First-principles data

Within r2SCAN+rVV10 with HSE06 band edges, tetragonal HfSiO4(100) on a hexagonal InGaO3(0001) substrate is found to have a valence band step from InGaO3 to HfSiO4 of 0.30 eV and a conduction band step from InGaO3 to HfSiO4 of 4.29 eV.